Computed values

Within r2SCAN+SOC, the (100) surface plane of TiAg4 (I4/m, tetragonal) (9.6 Å film) is found to have a work function of 4.38 eV.